Hf3Ta2C4 in P-3m1, partner: Cu(111), face: (0 0 1) | r2SCAN+rVV10 | W_ad on Cu(111) (r²SCAN+rVV10): 4.55 J/m^2